Simulation summary

We ran MS1 on TaMnNi5Rh (space group Pmmm) (+1.6% uniaxial strain along [010], other dimensions held) and found that its theoretical bandgap energy is 0.00 eV.
We ran r2SCAN+rVV10 on Rb2Sc2UTe6 (space group C2/m) and found that its occupation n_5s per Te atom is 1.7, its VBM-referenced center of mass of the occupied Te 5s partial DOS is -10.49 eV, its occupation n_5p per Te atom is 4.7 and its VBM-referenced center of mass of the occupied Te 5p partial DOS is -2.10 eV.
We ran r2SCAN + SOC on C5H6O2 (space group P212121) and found that its SOC-induced valence-band spin splitting is 0.00 meV and its SOC-induced conduction-band spin splitting is 0.00 meV.
When a zirconium-for-aluminum substitution next to a gallium-for-aluminum substitution in wurtzite aluminum nitride is calculated with HSE06 hybrid DFT (remark: another spin is within 0.1 eV), the net spin moment at charge -1 is 0 Bohr magnetons.
We ran BEEF-vdW on westerveldite (iron arsenide) (remark: not the ground state) and found that its density of states within about 0.2 eV of the Fermi energy is 0.682 states/eV per atom, its spin polarization near the Fermi level is -62.39 % and its max. atomic spin moment ms is 0.540 Bohr magnetons. Experiment gives it an ordered moment of 0.5 μB (MnP type, for Fe, double-helical magnetic order).
We ran r2SCAN meta-GGA on TiCu4ZnIn2 (space group P4/mmm) and found that its formation energy per atom is -0.07 eV per atom.
When ScNb3Ru4 (space group Pmmm) is calculated with r2SCAN meta-GGA, the occupation n_3d per Sc atom is 1.8, the centroid of the occupied Sc 3d PDOS (EF = 0) is -2.92 eV, the occupation n_4d per Nb atom is 4.0, the centroid of the occupied Nb 4d PDOS (EF = 0) is -3.53 eV, the occupation n_4d per Ru atom is 7.3 and the centroid of the occupied Ru 4d PDOS (EF = 0) is -3.37 eV.
When Co4Pt5Cu (space group P4/mmm) is calculated with DFT (PBEsol), the single-crystal elastic constant C11 is 448.9 GPa, the single-crystal elastic constant C12 is 117.5 GPa, the single-crystal elastic constant C13 is 189.8 GPa, the single-crystal elastic constant C33 is 330.9 GPa, the single-crystal elastic constant C44 is 139.5 GPa and the ν_VRH is 0.297.
When La2Ir5Ga2 (space group R-3m) is calculated with r2SCAN meta-GGA, the bare Drude plasma energy is 2.46 eV, the minimum unscreened plasma energy over polarizations is 2.33 eV, the energy of the lowest-lying plasmon is 12.56 eV, the plasmonic quality factor −ε1/ε2 at 633 nm is 0.23, the solar-weighted absorptance of an optically thick sample is 37 % and the T_vis of a 10 nm film is 21 %.
When the (021) facet of ZrGeSi (space group Cmcm) is calculated with RPBE (remark: on (021), next to Ge, Si and Zr), the E_ads(dissociated H2, adjacent fragments, RPBE) is 0.47 eV.
We ran r2SCAN meta-GGA on Pt2Au (space group P-3m1) and found that its density of states at the Fermi level is 1.17 per eV per atom.
We ran r2SCAN meta-GGA on Hf2Pd8P (space group Immm) and found that its real dielectric function ε1(633 nm) is 13 and its imaginary part of the dielectric function at 633 nm is 18.